The (010) surface of Ba3(CO3)Cl4 in Pnma (ending in Cl over Ba and O) was studied in DFT-r2SCAN, where its energy separation of unfilled surface states below the conduction-band bottom equals 0.57 eV and its isotropic part of the surface stress tensor (positive for tension) equals -0.1 N/m.